PBE gives SbB5P6 (#8) a unit cell volume of 342.6 Å³ and a number of atoms in the cell of 24.